DFT results

* CdGd$_3$O in R-3m, uniaxial strain ∥ [0001]: -2%: r2SCAN meta-GGA density of states within about 0.4 eV of the Fermi level 0.642 states/eV per atom, largest spin moment on one atom 7.099 μB, energy relative to the unstrained cell 3.204 meV/atom, uniaxial stress, positive in tension -2.307 GPa
* FeCo$_5$Ge$_3$ in P6$_3$/mcm, (10-10) surface plane: r2SCAN meta-GGA surface energy 1.33 J/m²
* Fm-3m SrCl2(110) on Fm-3m K2PtCl6(110): r²SCAN+rVV10 work of separation 0.25 J/m², shortest distance across 3.08 Å, interface dipole 0.24 eV
* Pd2Co3In2 in C2/m: DFT (PBEsol) mean distance from the Co site to its 12 nearest neighbours 2.742 Å
* inverse spinel MgIn$_2$O$_4$ in Imma, T/K = 300: r2SCAN meta-GGA lattice thermal conductivity 20 W/(m K), isotopically pure lattice thermal conductivity 20 W/(m K), lattice thermal conductivity in 100 nm grains 8.4 W/(m K), lattice thermal diffusivity 7.6 mm²/s, isochoric heat capacity 2.58 MJ/(m³ K), heat capacity weighted anharmonic linewidth percent of frequency 1.3
* SrIr$_2$P$_2$ in P3$_2$21, (10-10) surface plane, P termination above IrP, from the bulk band edges: HSE06 hybrid DFT surface ionization energy 4.70 eV
* Ba2ScCmO6 in Fm-3m: r2SCAN meta-GGA plasma frequency 2.15 eV, rms Fermi velocity 3.38 ×10⁵ m/s, resistivity times mean free path 36.7 ×10⁻¹⁶ Ω m², spin polarisation of current 100 %
* BaAs2Te2Se6 in P-1: r²SCAN+rVV10 elastic constant (C11) 32.3 GPa, elastic constant (C12) 17.8 GPa, elastic constant (C13) 11.1 GPa, elastic constant (C22) 35.5 GPa, elastic constant (C23) 21.3 GPa, elastic constant (C33) 43.0 GPa
* Y$_6$RuAg$_5$ in Cmmm: r2SCAN meta-GGA absorption of a small sphere in water (400 to 700 nm) 28 μm²/μm³, absorption of a small sphere in water (700 to 1350 nm) 9.1 μm²/μm³
* La$_2$Ni$_6$GaSi in C2/m: r2SCAN meta-GGA mean Bader basin volume (La) 21.7 Å³, mean Bader basin volume (Ni) 14.9 Å³, mean Bader basin volume (Ga) 16.9 Å³, mean Bader basin volume (Si) 15.6 Å³
* ScMgNiZn in F-43m: r2SCAN meta-GGA volume 16.0 Å³ per atom
* melt-quenched amorphous Sb$_{57}$Te$_{43}$ (at.%): r²SCAN+rVV10 (remark: a learned potential made the glass; this method failed its lab check; its conductivities tend to be low) Allen-Feldman thermal conductivity at 300 K 0.169 W/(m K), thermal diffusivity at 300 K 0.143 mm²/s
* Ir$_2$SbAsSe$_2$ in P2$_1$, uniaxial strain ∥ [001]: -1.5%: r2SCAN meta-GGA lowest optical phonon at the zone centre (negative if imaginary) 109.1 cm⁻¹, mean electronic relative permittivity 15.68, long-wavelength refractive index (mean over directions) 3.960
* Ba$_4$GeO$_6$ in R-3c: r2SCAN meta-GGA density 6.29 g/cm³, energy above competing phases 143 meV/atom, cohesive energy 5.22 eV/atom
* LiCrP2S6 in C2/c: r²SCAN+rVV10 elastic constant (C46) -2.6 GPa
* YAgAu2Ga2 in P-3m1: r2SCAN meta-GGA nearest neighbours (Au–Ga) 2.57 Å, nearest neighbours (Ag–Ga) 2.92 Å, nearest neighbours (Y–Au) 3.13 Å